Simulation summary

Li7NiMo2O10 (space group P1) was studied in r²SCAN+U, where its cell volume V (Z = 1) equals 178.8 Å³.
Within hybrid DFT (HSE06), AlMo2O6 (space group P42/mnm) is found to have a cell volume V (18 atoms) of 181.6 Å³.
TaSnS2Te2 (space group P-6m2) was studied in rev-vdW-DF2, where its cell volume V (Z = 1) equals 146.8 Å³ and its volume per atom equals 24.47 Å³.
Cd6MgZnS6Se2 (space group Fmm2) was studied in DFT (PBEsol), where its cell volume V (64 atoms) equals 1561 Å³.
Within vdW-DF-cx, Cs2VOF5 (space group I4mm) is found to have a cell volume V (18 atoms) of 354.7 Å³.
Within DFT (PBEsol), Zr3Ni4Ge2Si2 (space group Immm) is found to have a cell volume V (22 atoms) of 314.3 Å³ and a volume per atom of 14.29 Å³.
Within hybrid DFT (HSE06), IrGaO4 (space group I41md) is found to have a cell volume V of 244.4 Å³, a number of formula units Z of 4 and a volume per atom of 10.18 Å³.
Within WC, Zn3S2Se (space group I-4m2) is found to have a cell volume V of 242.1 Å³ and a number of atoms in the cell of 12.
Ca6SeS5 (space group C2/m) was studied in DFT (PBEsol), where its cell volume V equals 549.5 Å³ and its number of atoms in the cell equals 24.
Within DFT (r2SCAN), KNbO3 (space group Pm-3m) is found to have a cell volume V of 63.85 Å³ and a number of atoms in the cell of 5.
Within DFT-LDA, Sc5Ga3 (space group P63/mcm) is found to have a cell volume V of 313.4 Å³, a number of atoms in the cell of 16 and a volume per atom of 19.59 Å³.
Within DFT (PBEsol), ZrWN2 (space group P4/mmm) is found to have a cell volume V of 43.03 Å³ and a number of atoms in the cell of 4.
Within DFT (PBEsol), Fe5Sb4 (space group I4/m) is found to have a cell volume V of 307.6 Å³ and a number of formula units Z of 2.
Cd4SnS5 (space group I4/mmm) was studied in TM, where its cell volume V (20 atoms) equals 414.3 Å³ and its volume per atom equals 20.71 Å³.
Sr2Ni2Ru2Si3Ge (space group C2) was studied in DFT (PBEsol), where its cell volume V equals 342.6 Å³ and its number of formula units Z equals 2.
Within PBE+D3, AlSb is found to have a cell volume V (Z = 4) of 236.3 Å³.
Within DFT-LDA, Ag2CuSn (space group Fm-3m) is found to have a cell volume V of 262.8 Å³, a number of atoms in the cell of 16 and a volume per atom of 16.43 Å³.
Sn2Si2Ge3C (space group Cmm2) was studied in PET-MAD-S 1.6 (machine-learned potential), where its cell volume V (16 atoms) equals 339.7 Å³.
La3Bi2Te (space group Immm) was studied in DFT (r2SCAN), where its cell volume V (12 atoms) equals 432.6 Å³.
Within DFT (r2SCAN), CrTaO4 (space group I41md) is found to have a cell volume V of 260.8 Å³ and a number of atoms in the cell of 24.
Within DFT (r2SCAN), Cs2PbS2O8 (space group R-3m) is found to have a cell volume V (hexagonal axes, 39 atoms) of 655.6 Å³.
Co5Ir (space group P-62m) was studied in DFT (r2SCAN), where its cell volume V equals 68.40 Å³ and its number of atoms in the cell equals 6.
Pb5Te4Se (space group I4/mmm) was studied in r²SCAN+rVV10, where its cell volume V (20 atoms) equals 663.6 Å³.
Within PET-OMat-S (machine-learned potential), V2GaC MAX phase is found to have a cell volume V of 96.03 Å³ and a number of formula units Z of 2.